Computed values

Crystal, Space group, Case, Theory, Remark, Result
Rb2AgNbS4, "Fddd, #70", S vacancy (VS), r2SCAN+rVV10 with HSE06 band edges, further charges may be stable, "E_ZPL (electron capture, initial charge +1) 2.07 eV; reorganization energy for electron capture by the q = +1 defect 0.73 eV; average phonon energy for electron capture in charge state +1 13 meV; Huang–Rhys factor S (lower bound, electron capture, q = +1) 55.1; classical NMP barrier (e⁻ capture, initial charge state +1) 0.62 eV; luminescence peak if a centre of charge +1 captures an electron radiatively 1.34 eV"
CuBO2, "I-42d, #122", Cu vacancy (VCu), r2SCAN with HSE06 band edges, "further charges may be stable; Its formation energy is below zero at every Fermi level, so either the crystal takes up this defect in bulk, or a competing phase that would limit it isn't listed", "E_ZPL (electron capture, initial charge 0) 1.80 eV; reorganization energy for electron capture by the q = 0 defect 0.71 eV; average phonon energy for electron capture in charge state 0 88 meV; Huang–Rhys factor S (lower bound, electron capture, q = 0) 8.1; classical NMP barrier (e⁻ capture, initial charge state 0) 0.42 eV; luminescence peak if a centre of charge 0 captures an electron radiatively 1.09 eV"
HP2-silicon disulfide, "P21/c, #14", "Cl substituting for S (ClS), site multiplicity 4, Wyckoff letter e, coordinates 0.41 0.14 0.58", r2SCAN with HSE06 band edges, -, "zero-phonon line for hole capture in charge state 0 2.51 eV; relaxation energy E_rel (hole capture, initial charge 0) 1.06 eV; avg. phonon energy (h⁺ capture at q = 0) 32 meV; lower bound on the HR factor for hole capture at charge 0 33.7; ΔEb (classical, nonradiative hole capture, q = 0) 0.49 eV; emission maximum assuming radiative hole capture by a center of charge 0 1.44 eV"
Sr6Sc2Al4O15, "C2, #5", "Al vacancy (VAl), on the 4c site with fractional coordinates (0.19, 0.04, 0.76)", r2SCAN with HSE06 band edges, further charges may be stable, "E_ZPL (electron capture, initial charge -2) 3.72 eV; reorganization energy for electron capture by the q = -2 defect 1.60 eV; average phonon energy for electron capture in charge state -2 52 meV; Huang–Rhys factor S (lower bound, electron capture, q = -2) 30.6; classical NMP barrier (e⁻ capture, initial charge state -2) 0.71 eV; luminescence peak if a centre of charge -2 captures an electron radiatively 2.12 eV"
CaGaO(BO3), Ccc2, interstitial O, r2SCAN with HSE06 band edges, -, "zero-phonon line for hole capture in charge state -1 2.97 eV; relaxation energy E_rel (hole capture, initial charge -1) 2.25 eV"
t-hafnium oxide, -, O vacancy (VO), r2SCAN with HSE06 band edges, further charges may be stable, "zero-phonon line for hole capture in charge state 0 4.50 eV; relaxation energy E_rel (hole capture, initial charge 0) 1.24 eV; avg. phonon energy (h⁺ capture at q = 0) 45 meV; lower bound on the HR factor for hole capture at charge 0 27.5; emission maximum assuming radiative hole capture by a center of charge 0 3.26 eV"
zinc-blende AlAs, F-43m, As vacancy, DD-RSH-CAM, -, "zero-phonon line for hole capture in charge state 0 1.59 eV; relaxation energy E_rel (hole capture, initial charge 0) 0.40 eV; avg. phonon energy (h⁺ capture at q = 0) 26 meV; lower bound on the HR factor for hole capture at charge 0 15.1; ΔEb (classical, nonradiative hole capture, q = 0) 0.89 eV; emission maximum assuming radiative hole capture by a center of charge 0 1.19 eV"
ordered Hf0.25Zr0.75O2, "P1, #1", "Nb substituting for Zr (NbZr), 1a site at (0.53, 1.0, 0.5)", DD-RSH-CAM, -, "zero-phonon line for hole capture in charge state 0 4.16 eV; relaxation energy E_rel (hole capture, initial charge 0) 1.09 eV; avg. phonon energy (h⁺ capture at q = 0) 77 meV; lower bound on the HR factor for hole capture at charge 0 14.2; ΔEb (classical, nonradiative hole capture, q = 0) 2.18 eV; emission maximum assuming radiative hole capture by a center of charge 0 3.07 eV"
scheelite-type strontium molybdate, "I41/a, #88", interstitial Sr (Sr_i), r2SCAN with HSE06 band edges, further charges may be stable, zero-phonon line for hole capture in charge state +1 3.62 eV; avg. phonon energy (h⁺ capture at q = +1) 73 meV; emission maximum assuming radiative hole capture by a center of charge +1 2.73 eV
Sr6ScAl(BO3)6, R-3, Mg on Al's site, r2SCAN with HSE06 band edges, further charges may be stable, "E_ZPL (electron capture, initial charge 0) 5.49 eV; reorganization energy for electron capture by the q = 0 defect 1.31 eV; average phonon energy for electron capture in charge state 0 82 meV; Huang–Rhys factor S (lower bound, electron capture, q = 0) 16.0; classical NMP barrier (e⁻ capture, initial charge state 0) 3.35 eV; luminescence peak if a centre of charge 0 captures an electron radiatively 4.19 eV"
La2Ag2O2TeSe, "P4mm, #99", F substituting for Se (FSe), r2SCAN with HSE06 band edges, -, "E_ZPL (electron capture, initial charge 0) 1.14 eV; reorganization energy for electron capture by the q = 0 defect 0.44 eV; average phonon energy for electron capture in charge state 0 16 meV; Huang–Rhys factor S (lower bound, electron capture, q = 0) 28.0; classical NMP barrier (e⁻ capture, initial charge state 0) 0.28 eV; luminescence peak if a centre of charge 0 captures an electron radiatively 0.70 eV"
LaAgOTe, "P4/nmm, #129", vanadium substituting for La, r2SCAN with HSE06 band edges, further charges may be stable, "E_ZPL (electron capture, initial charge 0) 1.49 eV; reorganization energy for electron capture by the q = 0 defect 0.88 eV; average phonon energy for electron capture in charge state 0 41 meV; Huang–Rhys factor S (lower bound, electron capture, q = 0) 21.4; luminescence peak if a centre of charge 0 captures an electron radiatively 0.61 eV"
Sr3Ga2O6, I4/mmm, "Sr vacancy, site 4e at 0 0 0.18", r2SCAN with HSE06 band edges, further charges may be stable, "E_ZPL (electron capture, initial charge -1) 2.03 eV; reorganization energy for electron capture by the q = -1 defect 0.85 eV; average phonon energy for electron capture in charge state -1 51 meV; Huang–Rhys factor S (lower bound, electron capture, q = -1) 16.5; classical NMP barrier (e⁻ capture, initial charge state -1) 0.41 eV; luminescence peak if a centre of charge -1 captures an electron radiatively 1.18 eV"
LiAsF6, R-3, interstitial Li, r2SCAN with HSE06 band edges, further charges may be stable, "zero-phonon line for hole capture in charge state 0 6.42 eV; relaxation energy E_rel (hole capture, initial charge 0) 2.39 eV; avg. phonon energy (h⁺ capture at q = 0) 64 meV; lower bound on the HR factor for hole capture at charge 0 37.5; ΔEb (classical, nonradiative hole capture, q = 0) 1.70 eV; emission maximum assuming radiative hole capture by a center of charge 0 4.03 eV"
ordered Hg0.5Cd0.5O, "C2/m, #12", N substituting for O (NO), hybrid DFT (HSE06), "The perfect crystal gains by a distortion that a defect or a carrier set off in another calculation, so it is probably unstable at 0 K, and these numbers are for the undistorted form", "zero-phonon line for hole capture in charge state -1 1.58 eV; relaxation energy E_rel (hole capture, initial charge -1) 0.49 eV; avg. phonon energy (h⁺ capture at q = -1) 40 meV; lower bound on the HR factor for hole capture at charge -1 12.3; ΔEb (classical, nonradiative hole capture, q = -1) 0.61 eV; emission maximum assuming radiative hole capture by a center of charge -1 1.09 eV"
Sr3CaHf4O12, "Pm, #6", "Sr vacancy (VSr), 1b position, fractional coordinates 0.5, 0.5, 0.44", r2SCAN with HSE06 band edges, -, "E_ZPL (electron capture, initial charge -1) 4.72 eV; reorganization energy for electron capture by the q = -1 defect 1.22 eV; average phonon energy for electron capture in charge state -1 50 meV; Huang–Rhys factor S (lower bound, electron capture, q = -1) 24.3; classical NMP barrier (e⁻ capture, initial charge state -1) 2.50 eV; luminescence peak if a centre of charge -1 captures an electron radiatively 3.50 eV"